Calculated properties

Mg on the Hf site (Mg_Hf) in ordered Hf0.5Zr0.5O2 (space group Pc, no. 7) (ordered mixed crystal) was studied in HSE06 (remark: shallow levels aren't counted), where its lowest stable charge state equals -2 e. Ca on Hf's site next to F on O's site in monoclinic HfO2 (space group P21/c) was studied in HSE06 (remark: shallow levels aren't counted), where its lowest stable charge state equals -1 e.